Computed values

| Compound | Symmetry | Theory | Volume of the unit cell [Å³] | Number of formula units Z | Volume per atom [Å³] |
|---|---|---|---|---|---|
| TaMo₂O₆ | P4̄2₁m | r²SCAN+U | 213.3 | 2 | 11.85 |